{"formula": "LiGaF3", "sg": "#2", "xc": "r2SCAN", "formation enthalpy [eV atom⁻¹]": -2.8}
{"formula": "Cs2TlCuF6", "sg": "#225", "xc": "HSE06", "formation enthalpy [eV atom⁻¹]": -2.2}
{"formula": "CdSe (cadmium(II) selenide)", "sg": "#194", "xc": "PBEsol", "formation enthalpy [eV atom⁻¹]": -0.4, "expt.": "CdSe (α, P63mc): formation enthalpy = -146.2 kJ/mol (298.15 K, vapour pressure)"}
{"formula": "Ba2HfMoO6", "sg": "#123", "xc": "r2SCAN+U", "formation enthalpy [eV atom⁻¹]": -3.2}
{"formula": "Tl2TiO3", "sg": "Cmcm", "xc": "PBE", "formation enthalpy [eV atom⁻¹]": -1.8}
{"formula": "Ti2HfCN2", "sg": "P3m1", "xc": "MACE-MPA-0 (machine-learned potential)", "formation enthalpy [eV atom⁻¹]": -1.5}
{"formula": "CaPdPb", "sg": "#189", "xc": "r2SCAN", "formation enthalpy [eV atom⁻¹]": -0.7}
{"formula": "Sc2InN3", "sg": "#139", "xc": "PET-OMAD-S (machine-learned potential)", "formation enthalpy [eV atom⁻¹]": -1.3}
{"formula": "YbNi2P2", "sg": "#139", "xc": "r2SCAN", "formation enthalpy [eV atom⁻¹]": -1.0}
{"formula": "Zn7Al", "sg": "#166", "xc": "r2SCAN", "formation enthalpy [eV atom⁻¹]": 0.0}
{"formula": "Ba3MnO5", "sg": "#140", "xc": "PBE", "formation enthalpy [eV atom⁻¹]": -2.4}
{"formula": "Cs4Sb3AsP2", "sg": "#8", "xc": "PET-OMat-S (machine-learned potential)", "formation enthalpy [eV atom⁻¹]": -0.4}
{"formula": "Li2ZnB2O5", "sg": "P1", "xc": "r2SCAN", "formation enthalpy [eV atom⁻¹]": -2.3}
{"formula": "LiLa2HO3", "sg": "#71", "xc": "r2SCAN+rVV10", "formation enthalpy [eV atom⁻¹]": -2.8}
{"formula": "YbAg3", "sg": "#139", "xc": "PBE", "formation enthalpy [eV atom⁻¹]": -0.2}
{"formula": "HfAsTe", "sg": "Immm", "xc": "r2SCAN+rVV10", "formation enthalpy [eV atom⁻¹]": -0.9}